First-principles data

BeZn₃Se₄ (R3m), Sb substitutional on Se (site 4 of 4), 1 in 16 / DFT-PBEsol / substitution energy: 2.63 eV
LaScAl₂ (Fm3̄m), Mn substitutional on Sc, 1 in 8 / PET-OMat-S (machine-learned potential) / substitution energy: 1.44 eV
HfZr2S6 (R-3), Nb substituting for Hf, 1 in 4 / r2SCAN+rVV10 (remark: doubtful) / substitution energy: 2.42 eV
strontium zirconate (Pnma), Rb substitutional on Sr, 1 in 8 / GAM (remark: doubtful: it includes the strain energy of another functional's geometry) / substitution energy: 4.28 eV